DFT results

Li3NaCl4 in Imm2 | PBEsol (remark: doubtful: the cell and its end members may not have kept one structure) | ΔH_mix relative to LiCl (P63/mmc) and NaCl (P63/mmc): 20.94 meV per atom